Formula & Space group & Case & Theory & Remark & Result \\
\hline
Ba3Zn2Si4 & C2/m & - & r²SCAN & - & ħω_ph at 50% of cumulative ρ(77 K) 14 meV \\
Nb6Mo & C2/m & - & PET-OMAD-S (machine-learned potential) & - & min. optical phonon freq. at Γ (imag. as negative) 101.8 cm⁻¹ \\
AcS2 & P-1 & - & HSE06 & - & calculated min. direct gap 2.28 eV \\
Ba4VN4 & P-1 & - & r²SCAN & - & rigidity modulus 18.1 GPa; Young's modulus of elasticity 46.8 GPa; Poisson's ratio σ 0.29; density 5.31 g/cc; bulk modulus −V(∂P/∂V) 31.6 GPa; universal elastic anisotropy index 2.9 \\
Mn6FeGaO2 & Fm-3m & - & HSE06 & - & density of states within about 0.2 eV of the Fermi energy 0.176 states/eV per atom; spin polarization P close to the Fermi level -64.99 %; largest single-site spin moment (m_max) 3.505 μ_B \\
CuHgSCl & Pbam & - & r²SCAN+rVV10 & - & average electron effective mass 0.33 m_e \\
Cs8I4Cl3F & R-3m & - & r²SCAN+rVV10 & - & formation energy per atom -2.07 eV per atom \\
melilite-type Sr2MgSi2O7 & - & hole transport & r²SCAN+SOC & - & absolute Seebeck coefficient S(T = 900 K) at doping level N = 1e+18 cm⁻³ 852 μV/K; absolute Seebeck coefficient S(T = 900 K) at doping level N = 1e+19 cm⁻³ 654 μV/K; absolute Seebeck coefficient S(T = 900 K) at doping level N = 1e+20 cm⁻³ 456 μV/K; absolute Seebeck coefficient S(T = 900 K) at doping level N = 1e+21 cm⁻³ 257 μV/K \\
ordered Hg0.5Zn0.5NiF4 & Cmmm & - & r²SCAN+U shifted to the HSE06 gap & - & absorption threshold for vertical transitions at α = 1 μm⁻¹ 5.21 eV; calculated E_onset − Eg 0.97 eV; absorption threshold for vertical transitions at α = 10 μm⁻¹ 5.93 eV; α_dir(589 nm) 0.00 per μm; theoretical maximum power conversion efficiency of a 0.5 μm thick solar cell from direct absorption 0.0 % \\
CsCrVO3F3 & Pnma & - & r²SCAN+U & - & density 4.39 g/cc; E_compound − E_competing phases -10 meV per atom \\
Ba2SrS3 (10-10) surface & P-3m1 & 7.6 Å thick film & HSE06 & - & calculated Eg^dir 3.241 eV \\
Y3Rh3Ga8 & Immm & - & r²SCAN & - & imaginary part of the interband dielectric function at 3 eV 16; imaginary part of the interband dielectric function at 5 eV 9.3 \\
La4CBi2 & P21/m & - & r²SCAN+rVV10 & - & distance to the convex hull 62 meV per atom; cohesive energy per atom 5.04 eV per atom; density 7.19 g/cc; SOC-corrected formation energy -0.784 eV per atom \\
amorphous La–Al–Sr–O (22 at.% La, 12 at.% Al, 7.5 at.% Sr and 58.5 at.% O) & - & - & r²SCAN+rVV10 & a learned potential made the glass & Cahill-Pohl minimum thermal conductivity at 300 K 0.77 W m⁻¹ K⁻¹; high-temperature k_min from the Cahill model 0.83 W m⁻¹ K⁻¹; P-wave velocity VP 4.72 km/s; shear wave velocity 2.37 km/s \\
AuI & P3221 & - & HSE06+D3 & - & calculated band gap Eg 2.63 eV \\
Hf5BN4 & I4/m & at 1.5 GPa & r²SCAN & - & a-axis length 7.248 angstrom; unit-cell parameter c 4.557 angstrom; density 13.31 g/cc; mean nearest-neighbor separation 2.264 angstrom; shortest bond length from N to its first coordination sphere 2.260 angstrom; d_max from N to its first coordination shell 2.311 angstrom \\
Mg5Ag5Zn2 & R-3m & - & r²SCAN & - & DOS at the Fermi level 0.29 per eV per atom \\
InAl2C & P63/mmc & - & r²SCAN & - & C11 263 GPa; C12 73.0 GPa; C13 16.4 GPa; C33 244 GPa; C44 28.6 GPa \\
Sr2IrZn3Ga4 & P-4m2 & - & r²SCAN & - & bulk modulus B 69 GPa \\
Y3Rh2Si3 & Cmcm & isolated Sb solute atom & r²SCAN & it replaces Si & enthalpy of solution at saturation 0.54 eV; ΔV 8.2 Å³ per solute atom \\
Sr2Pt3CuAl4 & P-4m2 & - & r²SCAN & - & colour parameter L* 86; a* coordinate in CIELAB color space -1; colour coordinate b* 3; CIELAB chroma C* 4 \\
bilayer Co(OH)2 & - & - & r²SCAN+rVV10 & - & ideal work of separation 0.626 J m⁻²; interlayer sliding stiffness 76.7 GPa/nm; interlayer gap between outermost atomic planes 0.523 angstrom \\
Sr2NiPd3Ga4 & P-4m2 & - & r²SCAN & - & formation energy per atom -0.65 eV per atom \\
LaCuZn & C2/m & - & r²SCAN & - & plasma frequency 3.51 eV; √⟨v_F²⟩ 4.32 ×10⁵ m/s; ρ0 × λ 18.8 ×10⁻¹⁶ Ω m²; smallest intraband plasma frequency 3.07 eV; maximum Drude plasma frequency 4.10 eV; ρλ product along the best axis 14.9 ×10⁻¹⁶ Ω m² \\